| compound | symmetry | theory | heat capacity at 50 K and constant volume [J/(mol K)] | heat capacity at 100 K and constant volume [J/(mol K)] | heat capacity at 200 K and constant volume [J/(mol K)] | heat capacity at 298 K and constant volume [J/(mol K)] | heat capacity at 600 K and constant volume [J/(mol K)] | heat capacity at 1000 K and constant volume [J/(mol K)] |
|---|---|---|---|---|---|---|---|---|
| ordered CdSe0.5S0.5 | I-42d, no. 122 | r2SCAN+rVV10 | 19.8 | 33.6 | 44.2 | 47.2 | 49.2 | 49.6 |